Simulation summary

According to r2SCAN, ScNi2In (Fm-3m) has an electron–phonon coupling constant λ of 0.33, a percentage of the electron-phonon coupling constant λ from the three lowest branches of 49 %, a superconducting T_c of 0.00 K, an anisotropic superconducting transition temperature of 0.00 K, a phonon-enhanced Sommerfeld coefficient of 7.3 mJ/(K² mol of formula units) and a DOS at E_F summed over both spin channels of 0.58 per eV per atom.